- trigonal Ni20As17Te8 (P-3m1): r2SCAN shear modulus 26 GPa, Young's modulus 70 GPa
- Na2AgSiO4 (C2/c): r2SCAN shear modulus 29 GPa, Young's modulus 77 GPa
- orthorhombic Sc3NbN4 (Cmmm): r2SCAN shear modulus 182 GPa, Young's modulus 436 GPa, Poisson ratio 0.20, density 5.33 g/cm³, hydrostatic bulk modulus 243 GPa, universal anisotropy index 0.01
- trigonal Bi2Mg4O9 (P-3c1): r2SCAN shear modulus 77 GPa, Young's modulus 195 GPa
- rhombohedral SrNi2Cu (R-3m): r2SCAN shear modulus 33.4 GPa, Young's modulus 87.3 GPa, Poisson ratio 0.31, density 6.00 g/cm³, hydrostatic bulk modulus 71.5 GPa, universal anisotropy index 5.4
- Hf3AlC2 MAX phase (P6_3/mmc): r2SCAN shear modulus 131 GPa, Young's modulus 311 GPa
- monoclinic Ta12WO33 (C2): r2SCAN shear modulus 79.6 GPa, Young's modulus 209 GPa, Poisson ratio 0.32, density 7.53 g/cm³, hydrostatic bulk modulus 189 GPa, universal anisotropy index 1.3
- orthorhombic MoPt2Si3 (Pmc2_1): r2SCAN shear modulus 103 GPa, Young's modulus 265 GPa
- tetragonal Ba4Fe2S4I5 (I4/m): r2SCAN shear modulus 15 GPa, Young's modulus 38 GPa
- SrCuScSe3 (Cmcm): r2SCAN shear modulus 27.5 GPa, Young's modulus 70.9 GPa, Poisson ratio 0.29, density 5.27 g/cm³, hydrostatic bulk modulus 56.1 GPa, universal anisotropy index 2.4
- ReNCl4 (I4): r2SCAN+rVV10 shear modulus 11.7 GPa, Young's modulus 28.5 GPa, Poisson ratio 0.22, density 4.20 g/cm³, hydrostatic bulk modulus 15.5 GPa, universal anisotropy index 1.5
- orthorhombic BaSbTe3 (P2_12_12_1): r2SCAN+rVV10 shear modulus 16.7 GPa, Young's modulus 41.9 GPa, Poisson ratio 0.25, density 6.00 g/cm³, hydrostatic bulk modulus 27.5 GPa, universal anisotropy index 0.94